tetragonal BaNiZnAs2 (100) surface in I-4m2, 4.1 Å thin film / PBEsol+DMFT / coefficient of the T-linear term in the electronic heat capacity 9.270 mJ/(mol K²)
tetragonal TiAuAl (110) surface in I4mm, 4.1 Å thin film / PBEsol+DMFT / coefficient of the T-linear term in the electronic heat capacity 23.580 mJ/(mol K²)
tetragonal Hf5MoFe4 in P4/mmm / PBEsol+DMFT / coefficient of the T-linear term in the electronic heat capacity 15.63 mJ/(mol K²)
tetragonal Lu2RuAgC in P4/mmm / PBEsol+DMFT / coefficient of the T-linear term in the electronic heat capacity 5.795 mJ/(mol K²)
Ni6Zn2C in Fm-3m, (111) surface, 16.6 Å film / PBEsol+DMFT / coefficient of the T-linear term in the electronic heat capacity 12.204 mJ/(mol K²)
tetragonal V2In (100) surface in I4/mmm, 4.7 Å thin film / PBEsol+DMFT / coefficient of the T-linear term in the electronic heat capacity 7.872 mJ/(mol K²)
orthorhombic ZrTiNbPd in Cmm2 / PBEsol+DMFT / coefficient of the T-linear term in the electronic heat capacity 8.636 mJ/(mol K²)
Fe3GeTe2 in P63/mmc / PBEsol+DMFT / coefficient of the T-linear term in the electronic heat capacity 112.56 mJ/(mol K²)